We ran PBEsol on Mn3Fe2Co2 [R3m] (+0.5% biaxial strain in the (0001) plane) and found that its mean density of states in a window of roughly ±0.2 eV centred on E_F is 1.497 states/eV per atom, its E_strain is 1.093 meV atom⁻¹ and its average in-plane stress (σ_xx + σ_yy)/2 (tensile > 0) is 3.454 GPa.
We ran HSE06 on Ba2MnF6 [P-3m1, #164] and found that its largest absolute integrated magnetization in any Mn atomic sphere is 4.25 μB.
When glassy Si25Sb15Se60 (at.%) is calculated with r2SCAN+rVV10 (remark: a learned potential made the glass), the specific heat capacity in the harmonic approximation at 100 K is 0.210 J/g·K, the specific heat capacity in the harmonic approximation at 150 K is 0.256 J/g·K, the specific heat capacity in the harmonic approximation at 200 K is 0.283 J/g·K, the specific heat capacity in the harmonic approximation at 250 K is 0.301 J/g·K, the specific heat capacity in the harmonic approximation at 300 K is 0.312 J/g·K and the specific heat capacity in the harmonic approximation at 400 K is 0.324 J/g·K.
We ran r2SCAN with HSE06 band edges on a ZrGe2 contact on BeTe(001) (remark: this method failed a lab check: a barrier's change between two contacts on one III–V crystal; this method failed a lab check: a barrier's change between two nitrides or other such compounds on Si or Ge) and found that its E_c − E_F at the interface is 1.40 eV and its E_F − E_v at the interface is 1.00 eV.
We ran r²SCAN on Nb3Ni20B6 [Fm-3m, #225] and found that its bare conduction-electron plasma energy E_p is 2.38 eV, its energy of the lowest plasmon mode is 20.28 eV, its −ε′/ε″ (633 nm) is 0.10, its total solar absorptance of an opaque surface is 40 %, its visible light transmittance of a 10 nm film is 17 % and its average imaginary part of the interband relative permittivity (800–2500 nm) is 44.
We ran r2SCAN+rVV10 on Ga4TeSe3 [P63mc, #186] (T/K = 300) and found that its 3rd-order/2nd-order force ratio in percent for thermal displacements with classical statistics is 17, its percentage of the inverse lifetime of heat-carrying phonons due to four-phonon collisions is 9 and its tunnelling contribution as a percentage of thermal conductivity is 0.00.
When Sc6Ga2Al [Immm, #71] is calculated with r²SCAN, the ε″ (interband, 3 eV) is 8.6 and the ε″ (interband, 5 eV) is 6.9.
When FeNi6Zn [P4/mmm, #123] is calculated with phonons alone in PBEsol, with the spins held in order, at 300 K, the resistivity due to electron-phonon scattering at 300 K is 3.34 uOhm cm and the electron mean free path due to electron-phonon scattering at 300 K is 40.3 nm.
We ran r2SCAN+U on Cu3VO6 [Cmc21, #36] and found that its magnetization M is 0.00 Bohr magnetons per atom.
When 2H-WTe2 (ε_biax = +1.6% in the (0001) plane) is calculated with CAM-B3LYP, the calculated band-gap energy is 3.32 eV. When WTe2 (1T', 6-layer polytype) is measured, the band gap is 0.06 eV (quantum spin Hall monolayer on bilayer graphene/6H-SiC, ARPES).
We ran r2SCAN+rVV10 on BaAg2SiTe2Se2 [C2, #5] and found that its average net Bader charge per Ag atom is 0.21 e, its average net Bader charge per Ba atom is 1.46 e, its average net Bader charge per Si atom is 1.62 e, its average net Bader charge per Te atom is -0.65 e and its average net Bader charge per Se atom is -1.10 e.
We ran r2SCAN+rVV10 on Ba2GeS4 [Pnma] and found that its average net Bader charge per Ba atom is 1.53 e, its average net Bader charge per Ge atom is 1.43 e and its average net Bader charge per S atom is -1.12 e.
We ran vdW-DF2 on the (110) surface of Y3RuAu2 [P4/mmm, #123] (slab thickness = 9.8 Å) (remark: doubtful: it includes the strain energy of another functional's geometry) and found that its γ_surf is 0.96 J m-2.
We ran SOGGA on AgCuSnTe3 [P21/m, #11] and found that its volume per atom is 24.8 Å³/atom.
When SrGaMoO5 [C2/c, #15] is calculated with r2SCAN+U, the Néel temperature is 23 K, the mean-field critical temperature is 83 K, the Weiss constant θ is 76 K, the magnon bandwidth is 86 meV, the spin-wave velocity along the fastest direction is 5.0 km/s and the slowest magnon speed is 0.89 km/s.
We ran r²SCAN on Zr3BP [Cmcm, #63] and found that its ε″ (interband, 0.5 eV) is 36, its ε″ (interband, 0.75 eV) is 28, its ε″ (interband, 1 eV) is 22, its ε″ (interband, 1.25 eV) is 16, its ε″ (interband, 1.5 eV) is 21 and its ε″ (interband, 2 eV) is 21.
We ran HSE06 on YMgTiS4 [Imma, #74] and found that its largest absolute integrated magnetization in any Ti atomic sphere is 0.81 μB.
When Cr3TeI6Cl [P3m1, #156] is calculated with r2SCAN+U+rVV10, the energy separation to the next valence band of the same spin is 0.00 eV.
When HfCo6P4 [P-6m2, #187] is calculated with r²SCAN, the density of states at the Fermi level with spin-orbit coupling is 0.31 per eV per atom and the spin-orbit-corrected cohesive energy E_coh is 4.95 eV per atom.
We ran r²SCAN on a NbB contact on In2AsP(001) and found that its energy per unit interface area is 1.26 J m-2.
We ran r2SCAN+rVV10 on glassy SiO2–La2O3–Al2O3 (71.8 mol% SiO2, 23.1 mol% La2O3, 5.1 mol% Al2O3) (remark: a learned potential made the glass) and found that its density ρ is 4.09 g/cm^3.
When AcMg2Pt [Cmcm, #63] is calculated with r²SCAN, the bare conduction-electron plasma energy E_p is 3.42 eV, the lowest principal unscreened plasma frequency is 2.35 eV, the energy of the lowest plasmon mode is 10.06 eV, the −ε′/ε″ (633 nm) is 0.15, the total solar absorptance of an opaque surface is 39 % and the visible light transmittance of a 10 nm film is 23 %.
We ran a search for other structures (HSE06, from learned potentials' guesses) on KBaBiUO7 [Imma] and found that its energy difference E(lowest other structure found) − E(crystal) is 27 meV atom⁻¹.
When Gd3Lu13O24 [C2] is calculated with r²SCAN, the net magnetization is 0.14 T.
We ran r2SCAN+rVV10 on KSrRhCl6 [P-31c, #163] and found that its conduction-band density-of-states effective mass is 17 m_0, its conduction-band effective DOS at 300 K is 1.7e+21 cm^-3, its splitting between the lowest and second-lowest conduction bands is 0.00 eV, its valence-band hole effective mass is 7.5 m_0, its density of states effective mass of holes is 16 m_0 and its N_V (300 K) is 1.5e+21 cm^-3.
When CaCrAl11 [C2/m, #12] is calculated with r²SCAN, the largest sphere-integrated spin magnetic moment is 2.31 μB.
When an isolated Mg solute atom in orthorhombic PtSi [Pnma, #62] is calculated with r²SCAN (remark: it replaces Si), the ΔH_soln (at solute saturation) is -0.23 eV and the solute misfit volume is 1.5 Å³ per solute atom.
When the (110) surface of Co5Al4Si [P4/mmm, #123] (top layer Co5Al4Si, then Co5Al4Si) is calculated with r²SCAN, the γ_surf is 2.13 J m-2.
When CaMgSi2O6 [C2/c, #15] is calculated with r²SCAN, the elastic stiffness constant C44 is 67.0 GPa, the elastic stiffness constant C55 is 42.4 GPa, the elastic stiffness constant C66 is 61.8 GPa, the elastic stiffness constant C15 is 28.4 GPa, the elastic stiffness constant C25 is 8.3 GPa and the elastic stiffness constant C35 is 13.8 GPa.
When CsAcPo2 [R-3m, #166] is calculated with r2SCAN+rVV10, the Po 6p orbital occupancy per atom is 4.7 and the occupied Po 6p band center relative to the valence band maximum is -1.07 eV.
When Ca2InAl [Amm2] is calculated with r²SCAN, the Ca 3d projected DOS at the Fermi level (states/eV per Ca atom) is 0.32, the In 5s projected DOS at the Fermi level (states/eV per In atom) is 0.027, the In 5p projected DOS at the Fermi level (states/eV per In atom) is 0.39 and the Al 3p projected DOS at the Fermi level (states/eV per Al atom) is 0.44.
We ran r²SCAN on Y2CF [P2/m] and found that its E_form is -1.79 eV per atom.